Simulation summary

Q: What does HSE06 give for InAl3P4 in #8?
A: The cell volume V is 347.3 Å³ and the number of formula units Z is 2.

Task: estimate the r2SCAN+rVV10 result for Fe2Pt3Mn in #12 (remark: not the ground state).
Answer: cell volume V 169.2 Å³, number of formula units Z 2 and volume per atom 14.10 Å³

Q: What does PBEsol give for MgPt4Zn3 in #139?
A: The cell volume V is 228.4 Å³ and the number of formula units Z is 2.

Task: estimate the CHGNet 0.3.0 (machine-learned potential) result for NiPt in R-3m.
Answer: cell volume V (hexagonal axes, Z = 3) 80.96 Å³